When kesterite-type CuZn2InS4 (wavelength: 405, thickness: 500, diameter: 20, bias: 1.2, gap: HSE06, bands: semilocal) is calculated with a photodiode's simulation (drift-diffusion, with HSE06's gap and AMSET on r²SCAN's bands), the quantum efficiency at 405 nm is 96 % and the saturation current density is 5288.1 A/cm².